## Ba2 Ge2 Se5 (Pnma, no. 62)
r2SCAN+rVV10 results
hole effective mass along the b axis: 0.76 m_e
a-axis hole effective mass: 2.7 m_e
m$_{h}$* along c: 7.2 m_e

## Ba3 P4 (Fdd2, no. 43)
r2SCAN+rVV10 results
hole effective mass along the b axis: 0.86 m_e
m$_{h}$* along c: 0.98 m_e
a-axis hole effective mass: 1.1 m_e

## KCmO$_{2}$ (R$\bar{3}$m, no. 166)
r2SCAN results
m$_{h}$* (ab plane): 8.1 m_e
m$_{h}$* along c: 12 m_e

## BaYBS4 (P21/m)
r2SCAN results
hole effective mass along the b axis: 0.36 m_e
effective mass of holes at an angle of 12° to [101]: 3.0 m_e
effective mass of holes at an angle of 7° to [10$\bar{1}$]: 5.3 m_e

## K3 O6 Pm2 Pr1 (C2/m, no. 12)
r2SCAN results
hole effective mass at 2° from the a axis: 2.3 m_e
hole effective mass along the b axis: 2.4 m_e
hole effective mass m$_{h}$* at 2° from the (001) normal: 8.4 m_e

## Cl6 Fe2 Li1 (C2, no. 5)
r2SCAN+U+rVV10 results
m$_{h}$* along c: 12 m_e

## C14 Cl4 F6 N4 (P$\bar{1}$, no. 2)
r2SCAN+rVV10 results
effective mass of holes at 10° to the ac-plane normal: 1.5 m_e
hole effective mass at 7° from the a axis: 7.4 m_e

## Na2ErBiS4 (P2/m)
r2SCAN results
hole effective mass at 3° from the a axis: 0.33 m_e
hole effective mass along the b axis: 1.6 m_e
hole effective mass m$_{h}$* at 3° from the (001) normal: 2.0 m_e

## Br2 Ca1 H2 O2 Sn1 (P3m1, no. 156)
r2SCAN results
m$_{h}$* (ab plane): 1.2 m_e

## Ca1 O7 Si2 V1 (C2, no. 5)
r2SCAN+U results
effective mass of holes at an angle of 22° to [101]: 4.9 m_e
hole effective mass along the b axis: 11 m_e
hole effective mass along [10$\bar{1}$]: 34 m_e

## C4H6N4O (P21/c)
r2SCAN+rVV10 results
hole effective mass m$_{h}$* at 5° from the (001) normal: 2.3 m_e
hole effective mass at 5° from the a axis: 3.9 m_e
hole effective mass along the b axis: 22 m_e

## Au1 Cs1 S1 (Cmcm, no. 63)
r2SCAN+rVV10 results
m$_{h}$* along c: 0.60 m_e
a-axis hole effective mass: 1.2 m_e
hole effective mass along the b axis: 4.3 m_e

## Cl2 O8 Se2 Sr2 (C2/m, no. 12)
r2SCAN results
hole effective mass along the b axis: 1.7 m_e
hole effective mass at 3° from the a axis: 6.8 m_e
hole effective mass m$_{h}$* at 3° from the (001) normal: 24 m_e

## Se2 Si1 (I$\bar{4}$2d, no. 122)
r2SCAN+rVV10 results
m$_{h}$* (ab plane): 1.0 m_e
m$_{h}$* along c: 1.2 m_e

## Ag1 Br6 Li1 Pu1 (P$\bar{3}$1c, no. 163)
r2SCAN+rVV10 results
m$_{h}$* (ab plane): 3.4 m_e
m$_{h}$* along c: 3.7 m_e

## Bi1 Cl6 K1 Na2 (R3, no. 146)
r2SCAN+rVV10 results
m$_{h}$* (ab plane): 10 m_e
m$_{h}$* along c: 17 m_e